In5Ga2Sn (P-1) by r2SCAN => electron occupation of the 5s subshell per indium atom 1.2, occupied In 5s band center relative to the Fermi level -4.76 eV, electron occupation of the 5p subshell per indium atom 1.7, occupied In 5p band center relative to the Fermi level -3.63 eV, electron occupation of the 4s subshell per gallium atom 1.2, occupied Ga 4s band center relative to the Fermi level -5.60 eV
Sr3CoTaO7 (Aea2) by r2SCAN+U => splitting between the top valence band and the next same-spin band 0.68 eV
Sr2RhTaO6 (I4/m), positive charge carriers (holes) by HSE06 with spin–orbit coupling => Seebeck coefficient S at T = 900 K and doping concentration 1e+18 cm⁻³ 851 uV/K, Seebeck coefficient S at T = 900 K and doping concentration 1e+19 cm⁻³ 652 uV/K, Seebeck coefficient S at T = 900 K and doping concentration 1e+20 cm⁻³ 454 uV/K, Seebeck coefficient S at T = 900 K and doping concentration 1e+21 cm⁻³ 258 uV/K
Bi4Se5 (P4/mmm) by r2SCAN+rVV10 => D_calc 7.89 g/cc, E_hull (compound itself excluded from the hull) 209 meV per atom, crystal binding energy relative to isolated atoms 2.83 eV atom⁻¹, density of states at the Fermi level 0.61 per eV per atom
CaNi2Ir3 (P6/mmm) by r2SCAN => elastic constant C11 318 GPa, elastic constant C12 155 GPa, elastic constant C13 136 GPa, elastic constant C33 361 GPa, elastic constant C44 92.6 GPa
FeCoPdPt (I-4m2) by r2SCAN => elastic constant C11 244 GPa, elastic constant C12 191 GPa, elastic constant C13 158 GPa, elastic constant C33 303 GPa, elastic constant C44 108 GPa, elastic constant C66 155 GPa
Bi2O2(SeO4) (Ccce), native oxygen interstitial by HSE06 => transition level ε(+/2+) measured from the VBM 0.29 eV, transition level ε(+/2+) measured down from the CBM 3.24 eV, transition level ε(0/+) measured from the VBM 0.70 eV, transition level ε(0/+) measured down from the CBM 2.83 eV, transition level ε(2-/0) measured from the VBM 2.04 eV, transition level ε(2-/0) measured down from the CBM 1.49 eV
Mg2Rh12P7 (P-6) by r2SCAN => ΔHf -0.81 eV atom⁻¹
La(CN2)F (Cmcm) by r2SCAN => avg. Bader charge (La) 2.25 e, avg. Bader charge (C) 1.77 e, avg. Bader charge (N) -1.60 e, avg. Bader charge (F) -0.82 e
BaAg2SiSe2S2 (C2), electrons by r2SCAN with spin–orbit coupling => Seebeck coefficient S at T = 600 K and doping concentration 1e+18 cm⁻³ -423 uV/K, Seebeck coefficient S at T = 600 K and doping concentration 1e+19 cm⁻³ -234 uV/K, Seebeck coefficient S at T = 600 K and doping concentration 1e+20 cm⁻³ -102 uV/K
MgCN2 (P63/mmc) by B1WC => calculated band gap Eg 4.89 eV
BaCa2Au2 (I4/mmm) by r2SCAN => reflectivity at 450 nm 66 %, reflectivity at 550 nm 77 %, reflectivity at 633 nm 72 %, reflectivity at 650 nm 73 %
Rh3AgZn4 (P4/mmm) by r2SCAN => reflectivity at 450 nm 53 %, reflectivity at 550 nm 55 %, reflectivity at 633 nm 56 %, reflectivity at 650 nm 56 %
EuLuCuTe3 (Cmcm) by r2SCAN+rVV10 => net spin moment 1.17 μB/atom
Zn2Ga2Bi (I4/mmm) by r2SCAN => Zn 3d projected DOS at the Fermi level (states/eV per Zn atom) 0.010, Ga 4s projected DOS at the Fermi level (states/eV per Ga atom) 0.10, Ga 4p projected DOS at the Fermi level (states/eV per Ga atom) 0.28, Bi 6s projected DOS at the Fermi level (states/eV per Bi atom) 0.022, Bi 6p projected DOS at the Fermi level (states/eV per Bi atom) 0.51
NaAgHgBr4 (Imma) by r2SCAN+rVV10 => Bader volume averaged over Na sites 9.2 Å³, Bader volume averaged over Ag sites 19.8 Å³, Bader volume averaged over Hg sites 27.0 Å³, Bader volume averaged over Br sites 36.6 Å³